With r2SCAN, we obtain for Al3RuY10 (P63/mmc) an energy above hull of 0.0 meV/atom, a cohesive energy of 4.47 eV/atom, a states at Fermi level of 0.76 per eV per atom, an unenhanced Sommerfeld coefficient of 25.1 mJ/(mol K²) and a density of 4.62 g/cm³.
Calculations on Pd3Ga7 with 7/14 of the Ga sublattice occupied by Al with r2SCAN (remark: it fails the test of stability) yield a volume change on forming from the elements of -0.716 %, a heat of formation of -0.481 eV/atom and an energy above competing phases of 0.095 eV/atom.
With r2SCAN, harmonic, we obtain for SnTa4C2 (Cmcm) (element: Ta) a ratio of the lowest phonon gap's upper edge to its lower (1 if there is no gap) by r2SCAN of 2.2, a zero-point energy by r2SCAN of 49.2 meV per atom, a vibrational entropy at 298 K by r2SCAN of 200.2 J/(mol K), a mean frequency of Ta's vibrations by r2SCAN of 134 cm⁻¹, a mean force constant of Ta by r2SCAN of 240 N/m and a root-mean-square displacement of Ta along one axis at 0 K by r2SCAN of 0.0289 Å.
With r2SCAN, we obtain for Cu2HfTeSeS (C2/m) a vibrational entropy (50 K) of 28.2 J/(mol K), a vibrational entropy (100 K) of 81.6 J/(mol K), a vibrational entropy (200 K) of 163.8 J/(mol K), a vibrational entropy (298 K) of 219.0 J/(mol K), a vibrational entropy (600 K) of 320.4 J/(mol K) and a vibrational entropy (1000 K) of 396.0 J/(mol K).
With r2SCAN, we obtain for Nb2AuSn (P4/mmm) an energy above hull of 33 meV/atom, a cohesive energy of 5.06 eV/atom, a states at Fermi level of 0.43 per eV per atom, an unenhanced Sommerfeld coefficient of 4.04 mJ/(mol K²), a density of 11.33 g/cm³ and a formation energy with spin-orbit coupling of -0.196 eV/atom.
Calculations on Zn5SeS4 (P3m1) with r2SCAN yield an isochoric heat capacity (50 K) of 63 J/(mol K), an isochoric heat capacity (100 K) of 135 J/(mol K), an isochoric heat capacity (200 K) of 206 J/(mol K), an isochoric heat capacity (298 K) of 228 J/(mol K), an isochoric heat capacity (600 K) of 244 J/(mol K) and an isochoric heat capacity (1000 K) of 247 J/(mol K).
With PBEsol+DMFT, we obtain for Ni2AuIO6 (R3) (in the AgNi2IO6 lattice) an electronic heat capacity coefficient γ of 23.86 mJ/(mol K²).
With r2SCAN, we obtain for Ba2RhNbO6 (Fm-3m) an isochoric heat capacity (50 K) of 33 J/(mol K), an isochoric heat capacity (100 K) of 90 J/(mol K), an isochoric heat capacity (200 K) of 164 J/(mol K), an isochoric heat capacity (298 K) of 200 J/(mol K), an isochoric heat capacity (600 K) of 234 J/(mol K) and an isochoric heat capacity (1000 K) of 244 J/(mol K).
Calculations on UNiSb2 (P4/nmm) with r2SCAN yield an energy above hull of 30 meV/atom, a cohesive energy of 4.34 eV/atom, a states at Fermi level of 0.66 per eV per atom, an unenhanced Sommerfeld coefficient of 6.24 mJ/(mol K²), a density of 10.03 g/cm³ and a formation energy with spin-orbit coupling of -0.531 eV/atom.
Calculations on RuAg (P4/mmm) with PBEsol+DMFT yield an electronic heat capacity coefficient γ of 8.982 mJ/(mol K²).
With PBEsol+DMFT, we obtain for Al2NiIr2FeHf2 (P-4m2) an electronic heat capacity coefficient γ of 14.064 mJ/(mol K²).
Calculations on Lu2Si2O7 (P21/c) with r2SCAN yield an isochoric heat capacity (50 K) of 31 J/(mol K), an isochoric heat capacity (100 K) of 77 J/(mol K), an isochoric heat capacity (200 K) of 145 J/(mol K), an isochoric heat capacity (298 K) of 187 J/(mol K), an isochoric heat capacity (600 K) of 242 J/(mol K) and an isochoric heat capacity (1000 K) of 262 J/(mol K).
Calculations on CuNi3 (C2/m) with r2SCAN yield an energy above hull of 38 meV/atom, a cohesive energy of 4.43 eV/atom, a states at Fermi level of 0.89 per eV per atom, an unenhanced Sommerfeld coefficient of 8.36 mJ/(mol K²) and a density of 9.28 g/cm³.
Calculations on AlPd2TiSr (I-4m2) (in the SrScPd2Al lattice) with PBEsol+DMFT yield an electronic heat capacity coefficient γ of 22.115 mJ/(mol K²).
With PBEsol, we obtain for Co2HfSi2 (I4/mmm) (at 6 GPa) a lowest optical phonon at the zone centre (negative if imaginary) of 152.4 cm⁻¹, a mean linear thermal expansion coefficient at 300 K of 6.569 10⁻⁶/K, a mean Grüneisen parameter at 300 K of 1.640, a heat capacity at constant pressure at 300 K of 107.15 J/(mol K) and an entropy at 298.15 K of 117.05 J/(mol K).
With PBEsol+DMFT, we obtain for W5Ni (Cmmm) an electronic heat capacity coefficient γ of 9.954 mJ/(mol K²).
Calculations on La5Ni2In (I4/mcm) with r2SCAN yield an energy above hull of 38 meV/atom, a cohesive energy of 4.24 eV/atom, a states at Fermi level of 0.86 per eV per atom, an unenhanced Sommerfeld coefficient of 16.16 mJ/(mol K²) and a density of 6.76 g/cm³.
With r2SCAN, we obtain for Sn(SO3)2 (P21/c) a vibrational entropy (50 K) of 18.0 J/(mol K), a vibrational entropy (100 K) of 52.2 J/(mol K), a vibrational entropy (200 K) of 118.8 J/(mol K), a vibrational entropy (298 K) of 173.7 J/(mol K), a vibrational entropy (600 K) of 298.8 J/(mol K) and a vibrational entropy (1000 K) of 405.0 J/(mol K).
Calculations on AlB2-type CrB2 (P6/mmm) (+1.5% biaxial strain in the (11-20) plane) with PBEsol+DMFT yield an electronic heat capacity coefficient γ of 20.328 mJ/(mol K²). When unstrained CrB2 (P6/mmm) is measured, the Sommerfeld coefficient is 13.59 mJ/(mol K²).
With r2SCAN, we obtain for SnInZnSc (Pmmm) an energy above hull of 47 meV/atom, a cohesive energy of 3.13 eV/atom, a states at Fermi level of 0.45 per eV per atom, an unenhanced Sommerfeld coefficient of 4.28 mJ/(mol K²), a density of 6.90 g/cm³ and a formation energy with spin-orbit coupling of -0.346 eV/atom.
Calculations on Mo2TeSe3 (P-6m2) with r2SCAN+rVV10 yield an isochoric heat capacity (50 K) of 33.0 J/(mol K), an isochoric heat capacity (100 K) of 84.0 J/(mol K), an isochoric heat capacity (200 K) of 126.0 J/(mol K), an isochoric heat capacity (298 K) of 138.0 J/(mol K), an isochoric heat capacity (600 K) of 146.4 J/(mol K) and an isochoric heat capacity (1000 K) of 148.8 J/(mol K).
With r2SCAN, we obtain for Ti4MoTe4 (I4/m) an energy above hull of 0.0 meV/atom, a cohesive energy of 4.46 eV/atom, a states at Fermi level of 0.23 per eV per atom, an unenhanced Sommerfeld coefficient of 4.77 mJ/(mol K²), a density of 6.40 g/cm³ and a formation energy with spin-orbit coupling of -0.733 eV/atom.
Calculations on Bi2SrO6 (P-31m) with r2SCAN yield a vibrational entropy (50 K) of 23.4 J/(mol K), a vibrational entropy (100 K) of 66.6 J/(mol K), a vibrational entropy (200 K) of 146.7 J/(mol K), a vibrational entropy (298 K) of 211.5 J/(mol K), a vibrational entropy (600 K) of 350.1 J/(mol K) and a vibrational entropy (1000 K) of 460.8 J/(mol K).
Calculations on Hf2TaNbMn4 (P4/mmm) (1 + 1 superlattice) with PBEsol+DMFT yield an electronic heat capacity coefficient γ of 23.496 mJ/(mol K²).